DFT results

According to GGA-PBEsol, a thin (110)-oriented layer of Ca5PdAu4 (about 8 Å thick, with Li for the outermost Au) has a workfunction of 3.2 eV.

At the r2SCAN+rVV10 level, TlBr3 [C2/m, monoclinic] shows an atomic volume of 32 Å^3/atom.

At the optB86b-vdW level, BSF [P3c1, trigonal] shows a sliding barrier ΔE_slide of 0.17 meV Å⁻² and an interlayer sliding barrier (at the harder gap if there are two) of 0.17 meV Å⁻².

At the r2SCAN+U level, KCr5O8 [C2/m, monoclinic] shows a total magnetic moment per atom of 0.0 μB per atom.

According to OFR2, NbCrN [P4/nmm] has a DOS within ~0.4 eV of EF of 0.383 states/eV per atom.

At the r2SCAN+rVV10 level, C10H6N2O4 [P-1] shows an average Bader charge of C of 0.05 e, an average Bader charge of H of 0.12 e, an average Bader charge of O of -0.49 e and an average Bader charge of N of 0.37 e.

According to r2SCAN+SOC, MnSiF6 [R-3, rhombohedral] has a magnetocrystalline anisotropy coefficient of -0.14 MJ/m³ and a magnetocrystalline energy of -0.085 meV per magnetic atom.

At the r²SCAN level, ZrTaN3 [Pnma, orthorhombic] shows a K of 260 GPa.